DFT results

[rVV10] Hg2Te2SeS3 (Cm): cell volume = 427.7 Å³, number of atoms in the cell = 16
[DFT (r2SCAN)] TiNbMo2 (P2/m): cell volume = 65.06 Å³, number of atoms in the cell = 4
[r2SCAN+rVV10] RhSBr5 (P-1): cell volume (Z = 2) = 402.8 Å³
[DFT (r2SCAN)] In6WO12 (R-3): cell volume (hexagonal axes) = 702.2 Å³, number of atoms in the cell = 57, volume per atom = 12.32 Å³
[DFT (r2SCAN)] CaTlPb2 (P42/mmc): cell volume = 233.7 Å³, number of formula units Z = 2
[r2SCAN+rVV10] CsBiS2 (C2/c): cell volume (Z = 4) = 581.6 Å³, volume per atom = 36.35 Å³
[DFT-PBE] RbAlSbCl7 (Cc): cell volume = 1537 Å³, number of formula units Z = 4
[HSE12] PtAu5 (C2/m): cell volume (Z = 2) = 205.2 Å³
[r2SCAN+rVV10] YK2BiSeS3 (Pm): cell volume = 215.4 Å³, number of formula units Z = 1
[DFT-PBEsol] Te (tellurium) (Pm-3m): cell volume (1 atom) = 31.30 Å³
[PBE+U] KLaNiO3 (C2/m): cell volume (24 atoms) = 380.9 Å³
[PET-OMAD-S (machine-learned potential)] LiCuPb (P63/mmc): cell volume = 106.1 Å³, number of atoms in the cell = 6, volume per atom = 17.69 Å³
[MS1] Ca2GeS3 (P-3m1): cell volume = 135.7 Å³, number of atoms in the cell = 6
[DFT-PBE] GaTaO4 (gallium tantalate) (Cmc21): cell volume (Z = 4) = 311.3 Å³, volume per atom = 12.97 Å³
[PET-OMat-S (machine-learned potential)] MgPtIn (F-43m): cell volume (Z = 4) = 260.1 Å³
[DFT (r2SCAN)] Li3Zr4As5 (P-3m1): cell volume = 214.9 Å³, number of formula units Z = 1
[DFT (r2SCAN)] Cd2OSe (I-42d): cell volume = 344.8 Å³, number of atoms in the cell = 16, volume per atom = 21.55 Å³
[SevenNet-l3i5 (machine-learned potential)] IrNi (Cmmm): cell volume (4 atoms) = 51.51 Å³
[r2SCAN+D3(BJ)-ATM] C6H2B2F2Se4 (P-1): cell volume = 258.2 Å³, number of atoms in the cell = 16, volume per atom = 16.14 Å³
[r2SCAN+rVV10] Tl3MnBr5 (C2/c): cell volume = 1074 Å³, number of atoms in the cell = 36
[DFT-PBEsol] WMoO6 (P4mm): cell volume = 111.4 Å³, number of atoms in the cell = 8, volume per atom = 13.93 Å³
[MS0] B19 MoIr: cell volume = 57.88 Å³, number of formula units Z = 2
[DFT-PBEsol] BeSiSb2 (Fdd2): cell volume (Z = 8) = 776.7 Å³
[DFT-PBE] Li2TaNbO6 (C2): cell volume = 250.8 Å³, number of formula units Z = 2